First-principles data

r2SCAN+rVV10 predicts that rubidium praseodymium chloride (Rb2PrCl5) in Pnma has a Cv (T = 50 K) of 84.8 J/(mol K), a Cv (T = 100 K) of 148.0 J/(mol K), a Cv (T = 200 K) of 183.2 J/(mol K), a Cv (T = 298 K) of 192.0 J/(mol K), a Cv (T = 600 K) of 197.6 J/(mol K) and a Cv (T = 1000 K) of 199.2 J/(mol K). When Co3B (Pnma) is measured, the Sommerfeld coefficient is 21.148 mJ/(mol K²). PBEsol+DMFT gives Co3B in Pnma an electronic heat capacity coefficient of 40.80 mJ/(mol K²). r²SCAN predicts that glassy Ni50B35Ta15 (remark: a learned potential made the glass) has a phonon entropy at 300 K of 2.83 k_B per atom and a zero-point energy of 57.0 meV/atom. r²SCAN predicts that intermetallic LaMgZn4 in P6/mmm has an energy above hull (E_hull) of 0.0 meV/atom, an atomization energy per atom of 2.25 eV/atom, an electronic density of states at the Fermi level N(E_F) of 0.57 per eV per atom, a band-structure Sommerfeld coefficient γ_band of 8.10 mJ/(mol K²) and a ρ of 5.93 g/cm^3. r²SCAN gives Zr3CuAl3Ge2 in P-62m an energy above hull (E_hull) of 13 meV/atom, an atomization energy per atom of 5.03 eV/atom, an electronic density of states at the Fermi level N(E_F) of 0.17 per eV per atom, a band-structure Sommerfeld coefficient γ_band of 3.69 mJ/(mol K²) and a ρ of 6.10 g/cm^3. r2SCAN, quasi-harmonic to first order, at constant pressure, with the electrons' part, if any gives NbMnLaSrO6 in Pc a C_P (r²SCAN, T = 300 K) of 208 J/(mol K). r2SCAN, harmonic, at constant volume gives tantalum niobium oxide (TaNbO4) in I41 an isochoric heat capacity at 298 K from r2SCAN harmonic lattice dynamics of 114.0 J/(mol K). r2SCAN+rVV10 gives 37.9Nb2O5-62.1SiO2 glass (mol%) (remark: a learned potential made the glass; the cells have voids) a phonon entropy at 300 K of 2.09 k_B per atom and a zero-point energy of 85.6 meV/atom. PET-MAD, harmonic, at constant volume, on a structure that the potential relaxed and DFT didn't gives magnesium tungsten phosphide (Mg3WP4) in P-3 a constant-volume heat capacity C_V at 298 K (MLIP, harmonic approximation) of 174.4 J/(mol K). r2SCAN, harmonic gives B2 RhY a r2SCAN first phonon gap ω_top/ω_bottom (no gap = 1) of 1, a DFT-r2SCAN zero point energy of 23.8 meV/atom and a r2SCAN vibrational entropy at 298 K of 77.6 J/(mol K). r²SCAN predicts that NiIn with 4 of 12 In atoms replaced by Pb has a volume change relative to the constituent elements of -9.04 %, a formation energy (E_form) of -0.127 eV/atom and an energy relative to the lowest-energy decomposition products of 0.021 eV/atom. r²SCAN predicts that intermetallic CaLa5 in P-62m has an energy above hull (E_hull) of 48 meV/atom, an atomization energy per atom of 3.57 eV/atom, an electronic density of states at the Fermi level N(E_F) of 1.47 per eV per atom, a band-structure Sommerfeld coefficient γ_band of 20.76 mJ/(mol K²) and a ρ of 5.25 g/cm^3. r²SCAN gives intermetallic VAl in P21/m an energy above hull (E_hull) of 0.0 meV/atom, an atomization energy per atom of 4.48 eV/atom, an electronic density of states at the Fermi level N(E_F) of 0.05 per eV per atom, a band-structure Sommerfeld coefficient γ_band of 0.22 mJ/(mol K²) and a ρ of 4.41 g/cm^3. r²SCAN gives SrSeO4 in Cmcm a phonon contribution to the entropy (T = 50 K) of 14.4 J/(mol K), a phonon contribution to the entropy (T = 100 K) of 45.6 J/(mol K), a phonon contribution to the entropy (T = 200 K) of 99.0 J/(mol K), a phonon contribution to the entropy (T = 298 K) of 140.4 J/(mol K), a phonon contribution to the entropy (T = 600 K) of 228.0 J/(mol K) and a phonon contribution to the entropy (T = 1000 K) of 300.0 J/(mol K). r²SCAN gives lanthanum platinum copper silicide (La2Pt4CuSi3) in P-4m2 an energy above hull (E_hull) of 5 meV/atom, an atomization energy per atom of 5.93 eV/atom, an electronic density of states at the Fermi level N(E_F) of 0.39 per eV per atom, a band-structure Sommerfeld coefficient γ_band of 9.1 mJ/(mol K²), a ρ of 10.94 g/cm^3 and a formation energy per atom including spin-orbit coupling of -1.069 eV/atom. r2SCAN+rVV10 gives TiN3Cl3 in P-1 a Cv (T = 50 K) of 39.9 J/(mol K), a Cv (T = 100 K) of 79.1 J/(mol K), a Cv (T = 200 K) of 118.3 J/(mol K), a Cv (T = 298 K) of 136.5 J/(mol K), a Cv (T = 600 K) of 156.1 J/(mol K) and a Cv (T = 1000 K) of 165.2 J/(mol K).